Simulation summary

r2SCAN meta-GGA predicts that Mg23Ce6As in Fm-3m has a colour CIELAB (L*) of 81, a colour CIELAB (a*) of 2, a colour CIELAB (b*) of -1 and a colour CIELAB (C*) of 2. r2SCAN meta-GGA predicts that MoLaN3 in P4mm has a colour CIELAB (L*) of 65, a colour CIELAB (a*) of -1, a colour CIELAB (b*) of -6 and a colour CIELAB (C*) of 6. r2SCAN meta-GGA gives Sr4CuAgN2 in Amm2 a colour CIELAB (L*) of 73, a colour CIELAB (a*) of 0.00, a colour CIELAB (b*) of 6 and a colour CIELAB (C*) of 6. r2SCAN meta-GGA gives Pt3Nd7 in P63mc a colour CIELAB (L*) of 81, a colour CIELAB (a*) of -1, a colour CIELAB (b*) of 2 and a colour CIELAB (C*) of 2. r2SCAN meta-GGA predicts that RuCo2Zr6 in Immm has a colour CIELAB (L*) of 81, a colour CIELAB (a*) of -1, a colour CIELAB (b*) of 1 and a colour CIELAB (C*) of 1. r2SCAN meta-GGA gives In5RhMg in P4/mmm a colour CIELAB (L*) of 89, a colour CIELAB (a*) of 0.00, a colour CIELAB (b*) of 2 and a colour CIELAB (C*) of 2. r2SCAN meta-GGA predicts that FeNi2Cu in Pmmm has a colour CIELAB (L*) of 83, a colour CIELAB (a*) of -2, a colour CIELAB (b*) of 0.00 and a colour CIELAB (C*) of 2. r2SCAN meta-GGA predicts that RhCuSn4 in I4/mcm has a colour CIELAB (L*) of 83, a colour CIELAB (a*) of 1, a colour CIELAB (b*) of 0.00 and a colour CIELAB (C*) of 1. r2SCAN meta-GGA predicts that Cs4KMg3F12 in Im-3m has a colour CIELAB (L*) of 20, a colour CIELAB (a*) of -1, a colour CIELAB (b*) of -3 and a colour CIELAB (C*) of 3. r2SCAN meta-GGA predicts that FeTiZr in Imma has a colour CIELAB (L*) of 82, a colour CIELAB (a*) of -2, a colour CIELAB (b*) of 6 and a colour CIELAB (C*) of 6. r2SCAN meta-GGA predicts that Pd6NiCo in P4/mmm has a colour CIELAB (L*) of 86, a colour CIELAB (a*) of 1, a colour CIELAB (b*) of 4 and a colour CIELAB (C*) of 4. r2SCAN meta-GGA gives GaSc2Si2 in P4/mbm a colour CIELAB (L*) of 78, a colour CIELAB (a*) of 1, a colour CIELAB (b*) of -3 and a colour CIELAB (C*) of 3. r2SCAN meta-GGA predicts that ScTa5C5 in C2/m has a colour CIELAB (L*) of 74, a colour CIELAB (a*) of -2, a colour CIELAB (b*) of 1 and a colour CIELAB (C*) of 2. r2SCAN meta-GGA gives ZnRh3La3 in Cmcm a colour CIELAB (L*) of 77, a colour CIELAB (a*) of 2, a colour CIELAB (b*) of 2 and a colour CIELAB (C*) of 3. r2SCAN meta-GGA gives Sn2Rh3Ca in P6mm a colour CIELAB (L*) of 79, a colour CIELAB (a*) of 6, a colour CIELAB (b*) of 7 and a colour CIELAB (C*) of 9. r2SCAN meta-GGA gives InCd2Au2CuY3 in Amm2 a colour CIELAB (L*) of 79, a colour CIELAB (a*) of 2, a colour CIELAB (b*) of 6 and a colour CIELAB (C*) of 6. r²SCAN+rVV10 gives TiAg3S4 in P-43m a colour CIELAB (L*) of 46, a colour CIELAB (a*) of 1, a colour CIELAB (b*) of -16 and a colour CIELAB (C*) of 16. r2SCAN meta-GGA gives PtCrZr2 in P4/mmm a colour CIELAB (L*) of 80, a colour CIELAB (a*) of -2, a colour CIELAB (b*) of 3 and a colour CIELAB (C*) of 4. r2SCAN meta-GGA gives Ir2CaBaN2 in P-4m2 a colour CIELAB (L*) of 72, a colour CIELAB (a*) of 11, a colour CIELAB (b*) of 2 and a colour CIELAB (C*) of 11. r2SCAN meta-GGA gives Au2AgRhLa4 in R-3m a colour CIELAB (L*) of 77, a colour CIELAB (a*) of -1, a colour CIELAB (b*) of 2 and a colour CIELAB (C*) of 2. r2SCAN meta-GGA predicts that SnPdLa2 in Amm2 has a colour CIELAB (L*) of 74, a colour CIELAB (a*) of 2, a colour CIELAB (b*) of 5 and a colour CIELAB (C*) of 5. r2SCAN meta-GGA predicts that Sm2BiO2 in I4/mmm has a colour CIELAB (L*) of 60, a colour CIELAB (a*) of 42, a colour CIELAB (b*) of 20 and a colour CIELAB (C*) of 47. r2SCAN meta-GGA gives LaAu12Al6 in R-3m a colour CIELAB (L*) of 88, a colour CIELAB (a*) of -1, a colour CIELAB (b*) of 4 and a colour CIELAB (C*) of 4. r²SCAN+rVV10 predicts that Bi6PtNi2 in P-31m has a colour CIELAB (L*) of 88, a colour CIELAB (a*) of -2, a colour CIELAB (b*) of 1 and a colour CIELAB (C*) of 2. r2SCAN meta-GGA predicts that Rh2Ta in I41/amd has a colour CIELAB (L*) of 83, a colour CIELAB (a*) of 1, a colour CIELAB (b*) of 2 and a colour CIELAB (C*) of 2. r2SCAN meta-GGA predicts that Ca2YPt7P3 in I-4m2 has a colour CIELAB (L*) of 78, a colour CIELAB (a*) of -2, a colour CIELAB (b*) of 6 and a colour CIELAB (C*) of 6. r2SCAN meta-GGA predicts that SrLaZn4 in Imm2 has a colour CIELAB (L*) of 83, a colour CIELAB (a*) of 0.00, a colour CIELAB (b*) of 3 and a colour CIELAB (C*) of 3. r2SCAN meta-GGA predicts that Ni4InSb12 in Im-3 has a colour CIELAB (L*) of 82, a colour CIELAB (a*) of -1, a colour CIELAB (b*) of 0.00 and a colour CIELAB (C*) of 1. r2SCAN meta-GGA predicts that LaMgPd4Al2 in R-3m has a colour CIELAB (L*) of 83, a colour CIELAB (a*) of 3, a colour CIELAB (b*) of 14 and a colour CIELAB (C*) of 14. r2SCAN meta-GGA predicts that Ag5Al6 in C2/m has a colour CIELAB (L*) of 91, a colour CIELAB (a*) of 0.00, a colour CIELAB (b*) of -1 and a colour CIELAB (C*) of 1. r2SCAN meta-GGA predicts that Al17Mg2 in R-3m has a colour CIELAB (L*) of 95, a colour CIELAB (a*) of 0.00, a colour CIELAB (b*) of 0.00 and a colour CIELAB (C*) of 0.00. r2SCAN meta-GGA predicts that Ca2NbIr3 in P63/mmc has a colour CIELAB (L*) of 79, a colour CIELAB (a*) of 2, a colour CIELAB (b*) of 3 and a colour CIELAB (C*) of 3.